First-principles data

r2SCAN+rVV10 run on RuAs₂(010) covered by trigonal SiO₂(101̄0) finished: shortest film–substrate distance = 2.11 Å
r2SCAN with HSE06 band edges run on Li4Ca(BO3)2 (space group Pnnm), N on O's site, site 4g at 0.25 0.86 0 finished: emission FWHM at 300 K for electron capture in charge state 0 = 0.85 eV
DFT (r2SCAN) run on SiSe (space group F4̄3m) (remark: doubtful: it includes the strain energy of another functional's geometry) finished: energy relative to the Cmc21 phase = 855.4 meV per atom
r2SCAN with HSE06 band edges run on RbMoO₃(IO₃) (space group Pna2₁), missing O atom (v_O), site 4a at 0.06 0.52 0.97 (remark: further charges may be stable) finished: N_unpaired (q = +2) = 0.00, N_unpaired (q = +1) = 1
r2SCAN+rVV10 run on C9H12Cu2N8O3 (space group P-1) finished: electron effective mass along [100] = 40 m_0
DFT (r2SCAN) run on Al₂S₃ (space group I4₁/amd), (001) surface, terminated by 2 S over 2 Al, from the bulk band edges finished: surface ionization potential = 6.13 eV
DFT (r2SCAN) run on CaMnGe (space group P4/nmm) finished: phonon contribution to the Helmholtz free energy (T = 50 K) = 30 meV per atom, phonon contribution to the Helmholtz free energy (T = 100 K) = 27 meV per atom, phonon contribution to the Helmholtz free energy (T = 200 K) = 9 meV per atom, phonon contribution to the Helmholtz free energy (T = 298 K) = -21 meV per atom, phonon contribution to the Helmholtz free energy (T = 600 K) = -153 meV per atom, phonon contribution to the Helmholtz free energy (T = 1000 K) = -388 meV per atom
DFT (r2SCAN) run on InAl₅As₃P₃ (space group P3m1), -3% biaxial strain in the (0001) plane finished: lowest ω_opt(Γ) (< 0 if imaginary) = 38.41 cm^-1